DFT results

1. MgMnO4 in C222_1: HSE06 magnitude of the largest Mn magnetic moment within atomic spheres 0.88 μB
2. ferroelectric LiNbO3 in R3c, Co on Li's site: r2SCAN with HSE06 band edges (remark: further charges may be stable) zero-phonon line (ZPL) for electron capture at q = +3 3.55 eV, Franck–Condon relaxation energy on electron trapping by the +3 charge state 0.73 eV, mean phonon energy Eph for capture of an electron by the +3 charge state 75 meV, Huang–Rhys factor (lower bound) for electron capture in the +3 charge state 9.6, classical electron capture barrier ΔEb (initial charge +3) 2.76 eV, luminescence peak if a centre of charge +3 captures an electron radiatively 2.83 eV